{"formula": "orthorhombic ordered Hg0.5Cd0.5Te", "sg": "Pnma", "xc": "r²SCAN+rVV10", "elastic tensor component C44 [GPa]": 3.7, "elastic tensor component C55 [GPa]": 0.3, "elastic tensor component C66 [GPa]": 2.2}
{"formula": "Mg2Au4InSn", "sg": "R-3m", "xc": "r2SCAN", "remark": "elastically unstable", "elastic tensor component C11 [GPa]": 120, "elastic tensor component C12 [GPa]": 84.5, "elastic tensor component C13 [GPa]": 73.5, "elastic tensor component C33 [GPa]": 118, "elastic tensor component C44 [GPa]": 7.7, "elastic tensor component C14 [GPa]": -12.5}
{"formula": "TiV3O9", "sg": "Cc", "xc": "r²SCAN+U", "elastic tensor component C46 [GPa]": 1.1}
{"formula": "monoclinic Ca3Pt4Ga2", "sg": "C2/m", "xc": "r2SCAN", "elastic tensor component C44 [GPa]": 43.0, "elastic tensor component C55 [GPa]": 26.6, "elastic tensor component C66 [GPa]": 27.4, "elastic tensor component C15 [GPa]": 4.6, "elastic tensor component C25 [GPa]": 3.6, "elastic tensor component C35 [GPa]": 10.6}
{"formula": "Ir2ZrGa", "sg": "I4/mmm", "xc": "r2SCAN", "elastic tensor component C11 [GPa]": 291, "elastic tensor component C12 [GPa]": 204, "elastic tensor component C13 [GPa]": 178, "elastic tensor component C33 [GPa]": 338, "elastic tensor component C44 [GPa]": 96.5, "elastic tensor component C66 [GPa]": 157}
{"formula": "Zr3MoMn8", "sg": "P1", "xc": "r2SCAN", "elastic tensor component C45 [GPa]": -1.1, "elastic tensor component C46 [GPa]": -0.4, "elastic tensor component C56 [GPa]": -6.8}
{"formula": "bcc indium", "xc": "r2SCAN", "remark": "elastically unstable", "elastic tensor component C11 [GPa]": 37.2, "elastic tensor component C12 [GPa]": 42.2, "elastic tensor component C44 [GPa]": 6.8}
{"formula": "Ta3Mn8In", "sg": "P3m1", "xc": "r2SCAN", "elastic tensor component C11 [GPa]": 233, "elastic tensor component C12 [GPa]": 28.4, "elastic tensor component C13 [GPa]": 39.3, "elastic tensor component C33 [GPa]": 260, "elastic tensor component C44 [GPa]": 87.7, "elastic tensor component C14 [GPa]": 2.8}
{"formula": "tetragonal ordered BeSn0.5Ge0.5P2", "sg": "I-4", "xc": "r2SCAN", "elastic tensor component C11 [GPa]": 145, "elastic tensor component C12 [GPa]": 54.3, "elastic tensor component C13 [GPa]": 53.2, "elastic tensor component C33 [GPa]": 147, "elastic tensor component C44 [GPa]": 74.4, "elastic tensor component C66 [GPa]": 75.7}
{"formula": "cubic UAu2In", "sg": "Fm-3m", "xc": "r2SCAN", "elastic tensor component C11 [GPa]": 129, "elastic tensor component C12 [GPa]": 88.3, "elastic tensor component C44 [GPa]": 26.4}
{"formula": "monoclinic ordered Hg0.5Cd0.5O", "sg": "C2/m", "xc": "r2SCAN", "elastic tensor component C44 [GPa]": 2.8, "elastic tensor component C55 [GPa]": 6.4, "elastic tensor component C66 [GPa]": 23.3, "elastic tensor component C15 [GPa]": 16.8, "elastic tensor component C25 [GPa]": 14.1, "elastic tensor component C35 [GPa]": 39.1}
{"formula": "monoclinic La7Os4C9", "sg": "C2/m", "xc": "r2SCAN", "elastic tensor component C46 [GPa]": -5.7}
{"formula": "tetragonal Ca4PdZn", "sg": "P4/mmm", "xc": "r2SCAN", "elastic tensor component C11 [GPa]": 63.4, "elastic tensor component C12 [GPa]": 14.7, "elastic tensor component C13 [GPa]": 17.1, "elastic tensor component C33 [GPa]": 43.3, "elastic tensor component C44 [GPa]": 14.6, "elastic tensor component C66 [GPa]": 16.2}
{"formula": "hexagonal YbPtSn", "sg": "P-62m", "xc": "r2SCAN", "elastic tensor component C11 [GPa]": 155, "elastic tensor component C12 [GPa]": 70.3, "elastic tensor component C13 [GPa]": 93.0, "elastic tensor component C33 [GPa]": 103, "elastic tensor component C44 [GPa]": 49.6}
{"formula": "monoclinic BP4S3Br3", "sg": "P21/m", "xc": "r²SCAN+rVV10", "elastic tensor component C44 [GPa]": 7.9, "elastic tensor component C55 [GPa]": 9.3, "elastic tensor component C66 [GPa]": 7.5, "elastic tensor component C15 [GPa]": 1.4, "elastic tensor component C25 [GPa]": -1.6, "elastic tensor component C35 [GPa]": -2.2}
{"formula": "alpha-CuMoO4", "sg": "P-1", "xc": "r2SCAN", "elastic tensor component C44 [GPa]": 21.1, "elastic tensor component C55 [GPa]": 24.2, "elastic tensor component C66 [GPa]": 27.4, "elastic tensor component C14 [GPa]": 0.0, "elastic tensor component C15 [GPa]": 6.9, "elastic tensor component C16 [GPa]": 3.4}
{"formula": "monoclinic FePt5", "sg": "C2/m", "xc": "r2SCAN", "elastic tensor component C46 [GPa]": 15.5}
{"formula": "monoclinic C12H10CuN2O6", "sg": "Cc", "xc": "r²SCAN+rVV10", "elastic tensor component C11 [GPa]": 22.3, "elastic tensor component C12 [GPa]": 16.5, "elastic tensor component C13 [GPa]": 18.7, "elastic tensor component C22 [GPa]": 38.2, "elastic tensor component C23 [GPa]": 10.2, "elastic tensor component C33 [GPa]": 100}
{"formula": "tetragonal PdCu5Au2", "sg": "I4/mmm", "xc": "r2SCAN", "elastic tensor component C11 [GPa]": 259, "elastic tensor component C12 [GPa]": 99.6, "elastic tensor component C13 [GPa]": 146, "elastic tensor component C33 [GPa]": 197, "elastic tensor component C44 [GPa]": 78.9, "elastic tensor component C66 [GPa]": 41.1}
{"formula": "monoclinic chlorobenzoic acid (C7H5O2Cl)", "sg": "P21", "xc": "r²SCAN+rVV10", "elastic tensor component C46 [GPa]": -0.6}
{"formula": "monoclinic ordered Sr3Sb1.5P0.5", "sg": "P21/c", "xc": "r²SCAN+rVV10", "elastic tensor component C46 [GPa]": -1.7}
{"formula": "orthorhombic Sc6Ir5Ag", "sg": "Immm", "xc": "r2SCAN", "elastic tensor component C44 [GPa]": 74.6, "elastic tensor component C55 [GPa]": 17.7, "elastic tensor component C66 [GPa]": 73.9}
{"formula": "orthorhombic SrNiF4", "sg": "Cmc21", "xc": "r²SCAN+U", "elastic tensor component C11 [GPa]": 193, "elastic tensor component C12 [GPa]": 45.9, "elastic tensor component C13 [GPa]": 69.9, "elastic tensor component C22 [GPa]": 94.1, "elastic tensor component C23 [GPa]": 49.8, "elastic tensor component C33 [GPa]": 108}
{"formula": "monoclinic Ba4SeSI2", "sg": "P2/m", "xc": "r²SCAN+rVV10", "elastic tensor component C44 [GPa]": 29.6, "elastic tensor component C55 [GPa]": 29.1, "elastic tensor component C66 [GPa]": 20.2, "elastic tensor component C15 [GPa]": -14.5, "elastic tensor component C25 [GPa]": 14.6, "elastic tensor component C35 [GPa]": 0.1}
{"formula": "hexagonal gallium iodate (Ga(IO3)3)", "sg": "P63", "xc": "r2SCAN", "elastic tensor component C11 [GPa]": 80.0, "elastic tensor component C12 [GPa]": 23.6, "elastic tensor component C13 [GPa]": 29.2, "elastic tensor component C33 [GPa]": 36.2, "elastic tensor component C44 [GPa]": 23.1}
{"formula": "orthorhombic Zr3TaNi2", "sg": "Fmm2", "xc": "r2SCAN", "elastic tensor component C44 [GPa]": 28.1, "elastic tensor component C55 [GPa]": 39.6, "elastic tensor component C66 [GPa]": 37.0}
{"formula": "monoclinic ScZrFeSi2", "sg": "C2/m", "xc": "r2SCAN", "elastic tensor component C46 [GPa]": 0.7}
{"formula": "monoclinic Zr(HPO4)2·H2O", "sg": "P21/c", "xc": "r²SCAN+rVV10", "elastic tensor component C11 [GPa]": 74.3, "elastic tensor component C12 [GPa]": -12.1, "elastic tensor component C13 [GPa]": 14.5, "elastic tensor component C22 [GPa]": 66.6, "elastic tensor component C23 [GPa]": 16.8, "elastic tensor component C33 [GPa]": 36.9}
{"formula": "BiTe", "sg": "P-3m1", "xc": "r²SCAN+rVV10", "elastic tensor component C11 [GPa]": 72.7, "elastic tensor component C12 [GPa]": 20.4, "elastic tensor component C13 [GPa]": 22.0, "elastic tensor component C33 [GPa]": 34.7, "elastic tensor component C44 [GPa]": 23.8, "elastic tensor component C14 [GPa]": 12.9}
{"formula": "orthorhombic SrGdCuSe3", "sg": "Pnma", "xc": "r²SCAN+rVV10", "elastic tensor component C11 [GPa]": 97.6, "elastic tensor component C12 [GPa]": 22.6, "elastic tensor component C13 [GPa]": 33.2, "elastic tensor component C22 [GPa]": 119, "elastic tensor component C23 [GPa]": 36.0, "elastic tensor component C33 [GPa]": 77.3}
{"formula": "tetragonal La2Ni4GeP3", "sg": "P-4m2", "xc": "r2SCAN", "elastic tensor component C11 [GPa]": 216, "elastic tensor component C12 [GPa]": 88.4, "elastic tensor component C13 [GPa]": 103, "elastic tensor component C33 [GPa]": 206, "elastic tensor component C44 [GPa]": 95.6, "elastic tensor component C66 [GPa]": 60.1}
{"formula": "InV(BF4)F2", "sg": "P1", "xc": "r²SCAN+U+rVV10", "elastic tensor component C24 [GPa]": -0.2, "elastic tensor component C25 [GPa]": 0.4, "elastic tensor component C26 [GPa]": -5.8, "elastic tensor component C34 [GPa]": 1.5, "elastic tensor component C35 [GPa]": -1.5, "elastic tensor component C36 [GPa]": 0.8}